formula & symmetry & case & functional & remark & result \\
\hline
Lu$_3$Mg$_2$CrS$_8$ & R$\bar{3}$m, rhombohedral & - & DFT-r2SCAN & - & mean net atomic charge of Lu from Bader analysis 2.00 e; mean net atomic charge of Mg from Bader analysis 1.69 e; mean net atomic charge of Cr from Bader analysis 1.46 e; mean net atomic charge of S from Bader analysis -1.35 e \\
NiPt$_2$Au & P4/mmm, tetragonal & - & DFT-r2SCAN & - & shortest Ni–Pt bond length 2.58 Å; d$_{NN}$(Au–Au) 2.79 Å \\
SbAs$_3$Te$_6$ & P2$_1$/m, monoclinic & (10$\bar{2}$)-oriented surface, Te termination above SbTe, from the bulk band edges & DFT-HSE06 & - & surface IP 4.85 eV \\
TiTe3 & P21/m & - & r²SCAN+rVV10 & - & density of states at the Fermi level with spin-orbit coupling 0.32 per eV per atom \\
PbAlO(BO3) & Pbcn & - & r²SCAN shifted to the HSE06 gap & - & photon energy hν at the 1 per micron onset of direct absorption 4.42 eV; theoretical onset–gap separation (E$_{onset}$ − E$_{gap}$) 0.70 eV; photon energy hν at the 10 per micron onset of direct absorption 4.70 eV; direct contribution to the absorption coefficient at 589 nm 0.00 per μm; theoretical maximum power conversion efficiency of a 0.5 μm thick solar cell from direct absorption 0.0 % \\
NaTlSSe & I2$_1$2$_1$2$_1$, orthorhombic & - & DFT-HSE06 & - & theoretical bandgap 1.76 eV \\
Sr2AuN & Cmcm, orthorhombic & electron transport & HSE06+SOC & - & Seebeck coefficient (1e+18 cm⁻³ doping, 600 K) -30 uV/K; Seebeck coefficient (1e+19 cm⁻³ doping, 600 K) -43 uV/K; Seebeck coefficient (1e+20 cm⁻³ doping, 600 K) -115 uV/K; Seebeck coefficient (1e+21 cm⁻³ doping, 600 K) -25 uV/K \\
Al$_{0.375}$Ga$_{0.625}$P$_{0.6875}$Sb$_{0.3125}$/Ge heterostructure, coherently strained to (110)-oriented Ge & - & - & HSE06+SOC & - & VBO (Al$_{0.375}$Ga$_{0.625}$P$_{0.6875}$Sb$_{0.3125}$ − Ge) -0.600 eV; theoretical E$_g$(Al$_{0.375}$Ga$_{0.625}$P$_{0.6875}$Sb$_{0.3125}$) 1.518 eV; theoretical E$_g$(Ge) 0.716 eV \\
SrYCuSe$_3$ & Cmcm, orthorhombic & conduction-band electrons & HSE06+SOC & - & largest ratio of power factor to scattering time at 300 K 3.7 ×10¹⁰ W/(m K² s); largest ratio of power factor to scattering time at 600 K 10 ×10¹⁰ W/(m K² s); largest ratio of power factor to scattering time at 900 K 19 ×10¹⁰ W/(m K² s) \\
LaScIn$_6$ & P4/mmm, tetragonal & - & DFT-r2SCAN & - & ΔE$_f$ -0.49 eV atom⁻¹ \\
InSeF & C2/m, monoclinic & hole transport & r²SCAN+SOC & - & largest ratio of power factor to scattering time at 300 K 15 ×10¹⁰ W/(m K² s); largest ratio of power factor to scattering time at 600 K 33 ×10¹⁰ W/(m K² s); largest ratio of power factor to scattering time at 900 K 43 ×10¹⁰ W/(m K² s) \\
ZrO2 & P42/nmc & Pd on Zr's site, in the growth that favours it most & r²SCAN with HSE06 band edges & - & formation energy (charge +4, Fermi level at VBM) -2.24 eV; formation energy (charge +1, Fermi level at VBM) 1.25 eV; formation energy (charge 0, Fermi level at VBM) 2.40 eV; formation energy (charge -2, Fermi level at VBM) 7.92 eV; formation energy (charge -3, Fermi level at VBM) 11.82 eV \\
AsP & C2/m, monoclinic & - & DFT-HSE06 & - & theoretical single-layer band gap 1.53 eV \\
NdThGeTaO$_8$ & I$\bar{4}$, tetragonal & - & DFT-r2SCAN & - & low-frequency dielectric constant 17.3 \\
TbAgSe$_2$ & I4$_1$md, tetragonal & conduction-band electrons & r²SCAN+SOC & The undoped crystal's own electrons and holes change the coefficient by 10 μV/K or more up to 10¹⁸ per cm³ at 900 K, and the second set's often at heavier doping and lower temperature too. Those values hang on the gap, and on giving electrons and holes the same relaxation time. r2SCAN usually makes a gap too narrow. In the DFT code and without spin-orbit coupling, HSE06 gives these bands a gap of 1.43 eV & (S²σ/τ)_max at T = 300 K subject to abs(S) ≥ 100 μV/K 2.0 ×10¹⁰ W/(m K² s) \\
Li$_2$YNpF$_8$ & I$\bar{4}$, tetragonal & - & r²SCAN+U & - & average volume per atom 12.7 Å³ per atom \\